Na4TeO5 (I4); r2SCAN+rVV10; unit cell volume (Z = 2): 247.4 Å³; volume per atom: 12.37 Å³
Lu2Cu2O7 (Fd-3m); r2SCAN+U; unit-cell volume (Z = 8): 950.4 Å³
α-anhydrous cadmium sulfate; DFT (PBE); volume of the unit cell: 156.7 Å³; number of atoms in the cell: 12; volume per atom: 13.06 Å³
Hf2N2Te (C2/c); r2SCAN meta-GGA; unit cell volume (20 atoms): 375.4 Å³
ZrPtSe4 (C2/m); PET-MAD-S 1.6+D3(BJ) (machine-learned potential); volume of the conventional unit cell: 569.6 Å³; number of formula units Z: 4
Cd4Se3Te (Pmm2); PET-OMat-S (machine-learned potential); unit cell volume (8 atoms): 251.4 Å³
ScSbTe3 (C2/c); r2SCAN+rVV10; volume of the conventional unit cell: 1320 Å³; number of atoms in the cell: 40; volume per atom: 32.99 Å³
PtNi3Si4 (R3); PET-OMat-S (machine-learned potential); unit-cell volume (hexagonal axes): 295.9 Å³; number of formula units Z: 3